First-principles data

We ran DFT-PBEsol on CaBi2O6 (P-31m, #162) and found that its cell volume (Z = 1) is 132.8 Å³. When TiCr3 (Immm, #71) is calculated with DFT-PBEsol, the cell volume (8 atoms) is 97.24 Å³.